- Gd2Ge2WSiO12 [C2]: PBE+U (remark: the magnetic order is undecided) total magnetic moment 14.00 μB per formula unit
- Cu2NdLiO4 [P4/mmm]: DFT (r2SCAN) (remark: 4f moments left out) magnetic moment 0.00 μB/formula unit
- BiPd5 [P-3m1]: DFT (r2SCAN) magnetic moment 0.00 μB per formula unit
- RhPt2Cu [R-3m]: DFT (r2SCAN) net magnetic moment 0.90 μB/formula unit
- Ni2LuF8 [I-42m]: PBE+U (remark: another spin order may be lower) net magnetic moment 5.00 μB/formula unit
- BaCu2GeS4 [P3121]: hybrid DFT (HSE06) M_tot per f.u. 0.00 μ_B
- perovskite SnCaO3: r2SCAN+rVV10 total magnetic moment 0.00 μB per formula unit
- FeKSe2 [C2/c]: vdW-DF-C09 total spin moment per formula unit 0.00 μB
- Ni3Co10Si30 [R-3m]: DFT (r2SCAN) total spin moment 0.00 μB per formula unit
- elpasolite-type GaNaK2F6: r2SCAN+rVV10 net magnetic moment 0.00 μB per formula unit
- CrPS [P213]: DFT-PBE net magnetic moment 3.0 μB per formula unit
- Sb2AsBr2 [C2/m]: r2SCAN+rVV10 magnetic moment 0.00 μB/formula unit
- VGaI2Cl [Cmcm]: r2SCAN+rVV10 (remark: the magnetic order is undecided) magnetic moment 3.0 μB/formula unit
- Co3Al2 [P4/mmm]: PBEsol+SOC (remark: another spin order may be lower) total magnetic moment 1.99 μB/formula unit
- Tl2CdRbP3 [P42/mmc]: DFT (r2SCAN) net moment 0.00 μB/formula unit
- Au3CoZr2 [P4mm]: mBEEF (remark: another spin order may be lower) total spin moment per formula unit 0.70 μB
- ZnCoGeO4 [Cmcm]: r2SCAN+U total spin moment per formula unit 0.00 μB
- Sc4N [C2/m]: DFT (r2SCAN) (remark: the magnetic order is undecided) M_tot per f.u. 1.54 μ_B
- Y2Lu3P4 [R-3m]: DFT-PBE total magnetic moment 0.00 μB per formula unit
- SnAgY [P63mc]: DFT (r2SCAN) magnetic moment 0.00 μB/formula unit
- Co4Mn [I4/m]: optPBE-vdW (remark: another spin order may be lower) magnetic moment 9.22 μB per formula unit
- NiFe2Mn [P-6m2]: DFT (r2SCAN) (remark: another spin order may be lower) net magnetic moment 9.88 μB per formula unit
- GaNiMn2N [P4/mmm]: DFT-PBEsol (remark: other calculations of this phase find no net moment) magnetic moment per formula unit 3.18 μB
- Cs2MnI4 [P21/m]: DFT-PBE magnetic moment per formula unit 0.00 μB
- CdMg3O4 [Pm-3m]: DFT (r2SCAN) total spin moment 0.00 μB per formula unit
- Ga2Cu2SeS3 [C2]: HSE06+D3 total magnetic moment 0.00 μB per formula unit
- CsKPuBr6 [Cc]: r2SCAN+U net moment 4.00 μB/formula unit
- AlSiAsO6 [P42nm]: r2SCAN+rVV10 net magnetic moment 0.00 μB per formula unit
- Sn7Ni2La3 [Cmmm]: DFT-PBE net magnetic moment 0.00 μB per formula unit
- BF3 [P212121]: r2SCAN+rVV10 net moment 0.00 μB/formula unit
- Mo8Hg3Se16 [R3m]: r2SCAN+rVV10 M_tot per f.u. 0.00 μ_B
- YIr2O6 [P-31m]: DFT-PBEsol (remark: not the ground state) magnetic moment 2.85 μB per formula unit